Computed values

* AlSiHSe [P-3m1], temperature: 300: Boltzmann equation in r²SCAN+rVV10 average κ_L at 300 K (BTE, r2SCAN) 6.67 W/(m·K), mean fractional phonon linewidth ⟨Γ/ω⟩ at T = 300 K from vdW-corrected r²SCAN 3.0 %, ratio of coherence conductivity κ_c to total lattice thermal conductivity κ_L at 300 K (BTE with the r2SCAN functional) 4.18 %